compound; symmetry; method; remark; M_tot [μB per formula unit]
BaIr2P2; I4/mmm; r2SCAN+rVV10; -; 0.00
MnNb2P2Ti; Pmn2_1; r2SCAN+rVV10; another spin order may be lower; 2.35
YPt2TlP2; P-3m1; DFT-r2SCAN; -; 0.00
Co6Ge4Pt; P3m1; DFT-HSE06; another spin order may be lower; 9.11
CoIrNi6; P4/mmm; DFT-r2SCAN; another spin order may be lower; 7.35
BrCrSe; C2/m; HLE17; another spin order may be lower; 3.00
Cr3Si; Pm-3n; r2SCAN+D4; in its own antiferromagnetic order; 0.00
LiN2V; Pna2_1; DFT-r2SCAN; -; 0.00
corundum-type In2O3; R-3c; DFT-HSE06; -; 0.00
Cl6GeMnTl2; R-3; DFT-PBEsol; not the ground state; 5.0
Cl3I6K2Ta3; C2/m; rev-vdW-DF2; -; 0.00
BCuLi2N2; P4_2/mnm; r2SCAN+rVV10; -; 0.00
Cr8KO13; R-3; PBE+U; another spin order may be lower; 22.99
CuMgRhSn; F-43m; r2SCAN+rVV10; -; 0.00
Ba17Ca9PdO27; Cm; PBE0; -; 0.00
dwornikite (NiSO4·H2O); -; MS2; in its own antiferromagnetic order; 0.00
AgBiS2; R-3m; r2SCAN+rVV10; -; 0.00
Li9NSe3; Pm-3m; DFT-r2SCAN; -; 0.00
Ga2Ni3Zr; P6_3/mmc; DFT-r2SCAN; the magnetic order is undecided; 0.00
Br6Li2Th; P-31m; r2SCAN+rVV10; -; 0.00
Mn2Ni3Pd2; C2/m; LDA+SOC; another spin order may be lower; 9.11
TiGa2; P6/mmm; DFT-r2SCAN; another spin order may be lower; 0.58
GaGeHf; Cmcm; DFT-r2SCAN; -; 0.00
CoSc2Zn; P4/mmm; DFT-r2SCAN; -; 0.00
AgMn2Zr3; P4/mmm; DFT-r2SCAN; -; 4.85
NbO7Y3; C222_1; DFT-r2SCAN; -; 0.00
Co15W4; P6_3/m; DFT-r2SCAN; -; 11.06
Mn2WO5; I41/amd; r2SCAN+U; -; 0.00
PrPt5; P6/mmm; DFT-PBEsol; other calculations of this phase find no net moment; 1.91
AsSSeTa; R-3m; DFT-r2SCAN; the magnetic order is undecided; 0.74
PdNiF6; R-3; PBEsol+SOC; -; 2.00
GeS; C2/m; r2SCAN+D4; -; 0.00